YScNb2Ge2 (P4mm) by SCAN => volume of the unit cell 120.8 Å³, number of formula units Z 1